Calculated properties

crystal & symmetry & system & observed & functional & remark & result \\
\hline
Ag$_{2}$HgSe$_{2}$SiTe$_{2}$ & C2, monoclinic & - & - & r2SCAN and r2SCAN+rVV10 & - & electronic contribution to the dielectric constant 9.89; lattice contribution to the static dielectric constant 6.10; n 3.14; birefringence magnitude 0.085; sub-bandgap reflectance 0.268; electronic part of the polarisability (α$_{el}$) 39.4 Å³ per formula unit \\
As$_{2}$CuGa$_{3}$Se$_{2}$ & P-4m2, tetragonal & - & - & r2SCAN & - & electronic contribution to the dielectric constant from r2SCAN 11.43 \\
Cu$_{4}$MnSe$_{4}$ & I-42m, tetragonal & at 16 GPa & - & r2SCAN & - & mean atomic volume 16.5 Å³ per atom \\
α-copper gallium oxide & - & - & a = 2.977, c = 17.171 Å (delafossite) & vdW-DF3-opt2 & - & a-axis length 2.993 Å; lattice constant c 17.241 Å \\
zircon-type ZrSiO$_{4}$ & - & point defect F$_{O}$ & - & PBE0 & the host may rearrange around F_O(-1) & metastable acceptor ionization energy (0/-) 5.45 eV \\
BC$_{2}$CsF$_{8}$ & P2$_{1}$/m, monoclinic & - & - & r2SCAN & - & electron effective mass for density of states calculations 1.1 m₀; effective DOS N$_{c}$ (T = 300 K) 3e+19 per cm³; E$_{CB2}$ − E$_{CB1}$ 0.47 eV; effective hole mass 11 m₀; m$_{h}$* (DOS) 11 m₀; N$_{v}$ at room temperature 9.3e+20 per cm³ \\
Cd$_{4}$I$_{3}$P$_{2}$ & Pbca, orthorhombic & at the r2SCAN+rVV10 geometry & - & HISS & - & calculated band gap 2.76 eV \\
LaO$_{12}$Sc$_{4}$Y$_{3}$ & Pm, monoclinic & - & - & HSE06 & - & calculated band gap 6.14 eV \\
C7H11N3O3 & P-1 & - & - & HSE06 & - & calculated direct gap E$_{g}$^dir 3.64 eV; calculated band gap in the presence of spin-orbit coupling 3.64 eV \\
Al$_{2}$Au$_{2}$CuSc$_{2}$Zn & P-4m2, tetragonal & - & - & r2SCAN & - & ε$_{2}$ at 0.5 eV excluding the intraband (Drude) term 15; ε$_{2}$ at 0.75 eV excluding the intraband (Drude) term 24; ε$_{2}$ at 1 eV excluding the intraband (Drude) term 25; ε$_{2}$ at 1.25 eV excluding the intraband (Drude) term 28; ε$_{2}$ at 1.5 eV excluding the intraband (Drude) term 32; ε$_{2}$ at 2 eV excluding the intraband (Drude) term 19 \\
Nb3Al2C & P4132 & dilute Sn solute & - & r2SCAN & it replaces Al; with a chemical potential of -0.69 eV for the replaced atom & solution energy relative to the elemental solute 0.22 eV \\
O$_{9}$Ru$_{2}$ScSr$_{3}$ & P-3m1, trigonal & - & - & r2SCAN & - & G 97.6 GPa; Young's modulus E 247 GPa; ν 0.26; mass density 5.77 g cm⁻³; hydrostatic bulk modulus 175 GPa; universal anisotropy index (5G_V/G$_{R}$ + K$_{V}$/K$_{R}$ − 6) 0.29 \\
N$_{6}$ScY$_{5}$ & C2/m, monoclinic & temp. 300 K & - & r2SCAN & - & lattice contribution to the thermal conductivity parallel to a 7.9 W/(m K); LTC along the b-axis 7.6 W/(m K); c-axis lattice thermal conductivity 7.6 W/(m K) \\
O in place of As at the interface of NiAl(001) on GaAs(001) & - & 0.78×10¹⁴ per cm² & - & r2SCAN & an idealized interface; this method failed its lab check on Si and Ge & segregation energy from bulk GaAs -2.10 eV; electron barrier change due to interface doping, Φ$_{Bn}$(doped) − Φ$_{Bn}$(clean) 0.01 eV \\
Rh$_{3}$Ti$_{2}$Zr & P4/mmm, tetragonal & - & - & r2SCAN & - & G 56.3 GPa; Young's modulus E 154 GPa; ν 0.36; mass density 8.75 g cm⁻³; hydrostatic bulk modulus 187 GPa \\
amorphous Si-Y-La-O-N (cation ratio Si:Y:La = 79:16:5, N/(N+O) = 0.1) & - & - & - & r2SCAN & a learned potential made the glass & calculated band gap including tail states 3.868 eV \\
Ca$_{5}$MnPb$_{3}$ & P6$_{3}$/mcm, hexagonal & - & - & r2SCAN & - & mass density 5.50 g cm⁻³ \\
Ca$_{2}$Ga$_{2}$Ge & C2/m, monoclinic & - & - & r2SCAN & - & shortest Ga–Ga distance 2.60 Å; minimum Ga–Ge interatomic distance 2.60 Å; minimum Ca–Ga interatomic distance 3.09 Å; minimum Ca–Ge interatomic distance 3.11 Å \\
InS$_{3}$ScZn & Cmcm, orthorhombic & - & - & r2SCAN & - & mean Bader effective charge Q$_{B}$ of Zn 0.86 e; mean Bader effective charge Q$_{B}$ of Sc 1.87 e; mean Bader effective charge Q$_{B}$ of In 0.76 e; mean Bader effective charge Q$_{B}$ of S -1.16 e \\
crystalline Mo3TaN4 on amorphous Al2O3 & - & - & - & r2SCAN & a learned potential made the glass; this method failed its lab check & EWF 3.545 eV \\
LaScS3 & Pnma & - & - & r2SCAN & - & abs(C$_{Q}$) for Sc 11.4 MHz; highest zero-field quadrupole resonance frequency of the Sc nuclei 2.25 MHz \\
Ce$_{2}$Os$_{3}$U & R-3m, rhombohedral & - & - & r2SCAN & - & ⟨ε$_{2}$^inter⟩ (800–2500 nm) 51 \\
orthorhombic rhenium hexafluoride & - & - & - & r2SCAN+rVV10 & - & main component V$_{zz}$ of the EFG tensor at Re -30.9 ×10²¹ V/m²; Re-site field-gradient asymmetry parameter 0.81; abs(C$_{Q}$) for Re 1450 MHz; highest zero-field quadrupole resonance frequency of the Re nuclei 396 MHz \\
AgCaS$_{3}$Sc & P2$_{1}$/m, monoclinic & - & - & r2SCAN & - & average vibrational frequency of the silver atoms 97 cm⁻¹; average vibrational frequency of the calcium atoms 148 cm⁻¹; average vibrational frequency of the scandium atoms 197 cm⁻¹; average vibrational frequency of the sulfur atoms 223 cm⁻¹ \\